C8H9NOS in P-1 by r2SCAN+rVV10 → heat of formation -0.12 eV atom⁻¹
Ni4Sc3Ge2Si2 in Immm by DFT-r2SCAN → plasma frequency 2.63 eV, vF,rms 2.72 ×10⁵ m/s, product of resistivity and mean free path 21.8 ×10⁻¹⁶ Ω m², ħω_p,min 1.93 eV, ħω_p (max) 3.13 eV, ρλ product along the best axis 17.2 ×10⁻¹⁶ Ω m²
Sn2Cu2Ca in C2/m, -1.5% uniaxial strain along [001] by BLYP → electronic density of states near the Fermi level (within about 0.2 eV) 0.435 states/eV per atom
Sn3Ca5Sr2N2 in Cmmm by DFT-r2SCAN → EFG Vzz (Sr) -16.3 ×10²¹ V/m², strontium electric field gradient (EFG) asymmetry parameter 0.16, Sr NQCC (absolute value) 120 MHz, highest zero-field quadrupole resonance frequency of the Sr nuclei 20.0 MHz, EFG Vzz (N) 0.42 ×10²¹ V/m², nitrogen electric field gradient (EFG) asymmetry parameter 0.65
La5Mg4Sr in P4/mmm, neutral Mg-site vacancy (V_Mg) (site 1 of 2), 40-atom cell by r2SCAN+SOC → electronic density of states near the Fermi level (within about 0.4 eV) 1.175 states/eV per atom
chalcopyrite zinc silicon phosphide in I-42d by DFT-r2SCAN (remark: signs depend on the cell's orientation) → linear electro-optic coefficient r41 -2.22 pm/V, linear electro-optic coefficient r63 -2.21 pm/V
ThLi2Rb2O4 in C2/m, +2.25% biaxial strain in the (010) plane by DSH → computed lowest direct band-gap energy E_dir 6.675 eV
Bi2TlNaCs2 in Ibam by r2SCAN+rVV10 → Cs 5p PDOS per atom integrated over occupied states 5.9, occupied Cs 5p band center relative to the valence band maximum -9.71 eV, Tl 6s PDOS per atom integrated over occupied states 1.4, occupied Tl 6s band center relative to the valence band maximum -6.11 eV, Tl 6p PDOS per atom integrated over occupied states 1.8, Bi 6s PDOS per atom integrated over occupied states 1.7
Nd2O2Se (neodymium oxyselenide) in P-3m1 by DFT-r2SCAN → splitting of the top two valence bands 0.00 eV
Ti3Cu2O8 in C2/m, Sb dopant on a Ti site (Sb_Ti) (site 1 of 2), 1 in 6 by DFT-r2SCAN (remark: not the ground state; doubtful) → ΔE_sub 5.55 eV
Ag2CaSiS4 in I-42m by DFT-r2SCAN → computed band gap 2.20 eV
SnTiAu2 in P4/mmm by DFT-r2SCAN → Fermi-level density of states 0.46 per eV per atom